Simulation summary

When Pd₂HfAl in #123 is calculated with MACE-MPA-0 (machine-learned potential), the Hill shear modulus is 41.35 GPa, the Hill-averaged Young's modulus is 113.1 GPa, the C11 is 167.7 GPa, the C12 is 119.3 GPa, the C13 is 132.7 GPa and the C33 is 189.6 GPa.
When ScBaSiF in #129 is calculated with PET-MAD-S 1.6 (machine-learned potential), the Hill shear modulus is 24.98 GPa, the Hill-averaged Young's modulus is 63.41 GPa, the C11 is 100.5 GPa, the C12 is 22.06 GPa, the C13 is 31.70 GPa and the C33 is 53.70 GPa.
We ran MACE-MPA-0 (machine-learned potential) on ordered Na₀.₅K₀.₅InO in #8 and found that its Hill shear modulus is 14.20 GPa, its Hill-averaged Young's modulus is 35.33 GPa, its Poisson's ratio (Hill) is 0.244, its vL (polycrystal) is 3.242 km/s, its aggregate shear-wave velocity VS is 1.886 km/s and its Debye characteristic temperature from elastic data is 220.9 K.
We ran PET-MAD-S 1.6 (machine-learned potential) on Mg₃STe₂ in #44 and found that its Hill shear modulus is 15.80 GPa, its Hill-averaged Young's modulus is 42.06 GPa, its Poisson's ratio (Hill) is 0.331, its vL (polycrystal) is 4.308 km/s, its aggregate shear-wave velocity VS is 2.164 km/s and its Debye characteristic temperature from elastic data is 233.7 K.